Calculated properties

1. Au4MnZr (P4/mmm, #123): r²SCAN hull distance 31 meV per atom, E_coh 4.22 eV per atom, total density of states (TDOS) at EF 0.39 per eV per atom, unenhanced Sommerfeld coefficient γ 5.58 mJ/(mol K²), mass density 14.45 g/cm3, formation enthalpy with spin-orbit coupling -0.470 eV per atom
2. CuOS2Sr2 (Immm, #71): PBEsol+DMFT γel 2.802 mJ/(mol K²)
3. TiIrGe (Pnma), element: Ir: a learned potential, harmonic, on a structure that the potential relaxed and DFT didn't edge ratio ν_high/ν_low of the lowest-lying vibrational band gap predicted by an ML potential (1 for a gapless spectrum) 1, zero-point energy from a machine-learned potential 33.9 meV per atom, vibrational entropy at 298 K from a machine-learning potential 95.1 J/(mol K), average vibrational frequency of Ir from a machine-learning potential 128 cm^-1, 1D u_rms (Ir, 298 K, ML potential) 0.064 angstrom
4. NbNi2Sn (Fm-3m): PBEsol+DMFT γel 5.944 mJ/(mol K²) [measured: Sommerfeld coefficient 5.16 mJ/(mol K²) (Heusler)]
5. SbZr2 (I4/mmm, #139): r²SCAN S_vib at 50 K 11.1 J/(mol K), S_vib at 100 K 37.2 J/(mol K), S_vib at 200 K 79.2 J/(mol K), S_vib at 298 K 107.1 J/(mol K), S_vib at 600 K 158.1 J/(mol K), S_vib at 1000 K 195.9 J/(mol K)
6. AuCu2Ni (Pmmm, #47): r²SCAN hull distance 66 meV per atom, E_coh 3.93 eV per atom, total density of states (TDOS) at EF 0.38 per eV per atom, unenhanced Sommerfeld coefficient γ 3.60 mJ/(mol K²), mass density 12.5 g/cm3, formation enthalpy with spin-orbit coupling 0.021 eV per atom
7. LaSb2Y (R-3m, #166): r2SCAN+rVV10 hull distance 6 meV per atom, E_coh 5.00 eV per atom, total density of states (TDOS) at EF 0.10 per eV per atom, unenhanced Sommerfeld coefficient γ 0.96 mJ/(mol K²), mass density 6.09 g/cm3, formation enthalpy with spin-orbit coupling -1.461 eV per atom
8. ordered HgTe0.5S0.5 (R3m, #160): r2SCAN+rVV10 hull distance 65 meV per atom, E_coh 1.90 eV per atom, total density of states (TDOS) at EF 0.04 per eV per atom, unenhanced Sommerfeld coefficient γ 0.20 mJ/(mol K²), mass density 7.75 g/cm3, formation enthalpy with spin-orbit coupling -0.151 eV per atom